Calculated properties

- C4 Ta1 V3 (Pm-3m): r²SCAN+rVV10 (remark: doubtful: it includes the strain energy of another functional's geometry) mixing enthalpy with respect to Fm-3m TaC and Fm-3m VC 47.53 meV/atom